DFT results

compound & space group & theory & result \\
\hline
Co₃ZnAl₂ & P4/mmm, tetragonal & r2SCAN & product of resistivity and electron mean free path along the least favourable axis 22.9 ×10⁻¹⁶ Ω m² \\
Na8BaSr3 & P3m1 & r2SCAN & product of resistivity and electron mean free path along the least favourable axis 43.0 ×10⁻¹⁶ Ω m² \\
HfPd3Pt4 & Immm & r2SCAN & product of resistivity and electron mean free path along the least favourable axis 22.3 ×10⁻¹⁶ Ω m² \\
PdCu₂Au₂ & Cmc2₁, orthorhombic & r2SCAN & product of resistivity and electron mean free path along the least favourable axis 12.0 ×10⁻¹⁶ Ω m² \\
La₂RhGa₈ & P4/mmm, tetragonal & r2SCAN & product of resistivity and electron mean free path along the least favourable axis 38.3 ×10⁻¹⁶ Ω m² \\
Cr₂HfS₄ & C2/m, monoclinic & r2SCAN & product of resistivity and electron mean free path along the least favourable axis 58.8 ×10⁻¹⁶ Ω m²; spin polarisation of the current 24 % \\
SrAg₆Al₄ & P-6m2, hexagonal & r2SCAN & product of resistivity and electron mean free path along the least favourable axis 15.6 ×10⁻¹⁶ Ω m² \\
Sr₂ZnAl₇ & P-4m2, tetragonal & r2SCAN & product of resistivity and electron mean free path along the least favourable axis 90.6 ×10⁻¹⁶ Ω m² \\
V₃CP & Pnma, orthorhombic & r2SCAN & product of resistivity and electron mean free path along the least favourable axis 18.9 ×10⁻¹⁶ Ω m² \\
AgFe₂I₆Cl₂ & P-3, trigonal & r²SCAN+U+rVV10 & product of resistivity and electron mean free path along the least favourable axis 307 ×10⁻¹⁶ Ω m²; spin polarisation of the current 100 % \\
Sc₆RuP₂ & P-62m, hexagonal & r2SCAN & product of resistivity and electron mean free path along the least favourable axis 35.7 ×10⁻¹⁶ Ω m²; spin polarisation of the current 14 % \\
TiTe₂ & R-3m, rhombohedral & r²SCAN+rVV10 & product of resistivity and electron mean free path along the least favourable axis 272 ×10⁻¹⁶ Ω m² \\
Sc₂PtSi₃ & Fmmm, orthorhombic & r2SCAN & product of resistivity and electron mean free path along the least favourable axis 25.6 ×10⁻¹⁶ Ω m² \\
ScMnPd₆ & P4/mmm, tetragonal & r2SCAN & product of resistivity and electron mean free path along the least favourable axis 16.8 ×10⁻¹⁶ Ω m² \\
Ni₆GaGe & P4/mmm, tetragonal & r2SCAN & product of resistivity and electron mean free path along the least favourable axis 19.3 ×10⁻¹⁶ Ω m²; spin polarisation of the current 3 % \\
AgZnGa & I4mm, tetragonal & r2SCAN & product of resistivity and electron mean free path along the least favourable axis 15.1 ×10⁻¹⁶ Ω m² \\